[r2SCAN+rVV10] orthorhombic SrRb2Br4 [Pbam]: VB1–VB2 splitting = 0.04 eV